MgNi<sub>6</sub>Al<sub>5</sub> (space group Immm, orthorhombic) by r2SCAN -> unit cell volume (Z = 2) 288.2 Å³
yttrium oxide (Y<sub>2</sub>O<sub>3</sub>) (space group P4<sub>2</sub>/nnm, tetragonal) by PBEsol -> unit cell volume 147.5 Å³, number of formula units Z 2
LiLa<sub>2</sub>NbO<sub>6</sub> (space group R3, rhombohedral) by PBEsol -> volume of the conventional unit cell (hexagonal axes, Z = 3) 371.6 Å³, volume per atom 12.39 Å³
In<sub>2</sub>Te<sub>2</sub>S (space group R-3m, rhombohedral) by PBE+D3(BJ) -> unit cell volume (hexagonal axes) 409.8 Å³, number of atoms in the cell 15, volume per atom 27.32 Å³
Si<sub>3</sub>Ge (space group C2/m, monoclinic) by GFN1-xTB (tight binding) -> cell volume 360.9 Å³, number of formula units Z 4
Mg<sub>3</sub>HgS<sub>4</sub> (space group Cmmm, orthorhombic) by HSE06 -> conventional cell volume 296.6 Å³, number of formula units Z 2
rock-salt niobium carbide (space group Fm-3m, cubic) by revPBE -> unit cell volume 90.92 Å³, number of formula units Z 4
Sn6Te4Se (space group C2) by r2SCAN -> cell volume 687.3 Å³, number of atoms in the cell 22
triclinic bismuth niobate by r2SCAN -> volume of the conventional unit cell 330.2 Å³, number of atoms in the cell 24, volume per atom 13.76 Å³
W15Tc (space group Pm-3m) by r2SCAN -> unit cell volume 253.0 Å³, number of atoms in the cell 16
Zr<sub>3</sub>Ni<sub>4</sub>Si<sub>4</sub> (space group Immm, orthorhombic) by PET-OMat-S (machine-learned potential) -> unit cell volume 315.8 Å³, number of formula units Z 2
ScAu2Zn (space group Fm-3m) by r2SCAN -> volume of the unit cell 277.9 Å³, number of atoms in the cell 16
YPdGa2 (space group R-3m) by r2SCAN -> unit cell volume (hexagonal axes, Z = 3) 231.9 Å³
LiAuI<sub>4</sub> (space group P2<sub>1</sub>/c, monoclinic) by r2SCAN+rVV10 -> conventional cell volume 398.5 Å³, number of atoms in the cell 12
Y<sub>2</sub>HgGe<sub>2</sub> (space group P4/mbm, tetragonal) by r2SCAN -> unit cell volume 224.5 Å³, number of formula units Z 2
TiNiSi<sub>2</sub> (space group Pmn2<sub>1</sub>, orthorhombic) by r2SCAN -> volume of the conventional unit cell (Z = 2) 102.7 Å³
WAl<sub>5</sub> (space group R32, rhombohedral) by HSE06 -> volume of the conventional unit cell (hexagonal axes) 273.5 Å³, number of formula units Z 3
WAlGe (space group I4mm) by PBEsol -> volume of the unit cell 89.34 Å³, number of atoms in the cell 6
Ruddlesden-Popper Sr<sub>3</sub>Mo<sub>2</sub>O<sub>7</sub> by PBEsol -> volume of the unit cell (Z = 2) 316.6 Å³
rubidium hexafluoroniobate (RbNbF<sub>6</sub>) (space group R-3, rhombohedral) by r2SCAN0 -> volume of the conventional unit cell (hexagonal axes, 24 atoms) 385.2 Å³, volume per atom 16.05 Å³
indium titanate (In<sub>2</sub>TiO<sub>5</sub>) (space group Cmcm, orthorhombic) by r2SCAN -> cell volume 426.9 Å³, number of formula units Z 4
Zn4P2BrCl (space group I-4) by r2SCAN -> unit cell volume 363.0 Å³, number of formula units Z 2
CsRbAgCl<sub>7</sub> (space group I-4m2, tetragonal) by PET-MAD-S 1.6+D3(BJ) (machine-learned potential) -> cell volume V (Z = 2) 600.6 Å³
BiSc<sub>4</sub>Te<sub>3</sub> (space group P6<sub>3</sub>/mmc, hexagonal) by r2SCAN -> unit cell volume 417.6 Å³, number of atoms in the cell 16